Simulation summary

| formula | symmetry | functional | perceptual lightness L* | CIELAB red-green coordinate a* | color parameter b* | C*ab |
|---|---|---|---|---|---|---|
| RhPd₂Ag | R3̄m | r2SCAN meta-GGA | 86 | 0.00 | 5 | 5 |
| Nb₃V₈Al | P3m1 | r2SCAN meta-GGA | 82 | 0.00 | 1 | 1 |
| LaZnIn3 | I-4m2 | r2SCAN meta-GGA | 82 | 1 | -1 | 1 |
| BaAgBi | P6̄m2 | r2SCAN+rVV10 | 75 | 0.00 | 12 | 12 |
| YIrAs | P-62m | r2SCAN meta-GGA | 73 | 3 | 5 | 6 |
| Nb₆CoAl | Pm3̄ | r2SCAN meta-GGA | 84 | 3 | 2 | 3 |
| HfTa₂Pd₉ | I4/mmm | r2SCAN meta-GGA | 77 | 2 | -3 | 3 |
| Sc₃Rh₄Si₄ | Immm | r2SCAN meta-GGA | 76 | 2 | 0.00 | 2 |
| Zr₂Cu₂Si₃ | Cmcm | r2SCAN meta-GGA | 78 | -1 | 3 | 3 |
| AuCu3-type UAl₃ | - | r2SCAN meta-GGA | 77 | 3 | -5 | 6 |
| Ti₂Co₂CuAl₅ | P4/mbm | r2SCAN meta-GGA | 78 | 5 | 2 | 5 |
| Pd₂IrSe₂ | Ibam | r2SCAN meta-GGA | 78 | -2 | 2 | 3 |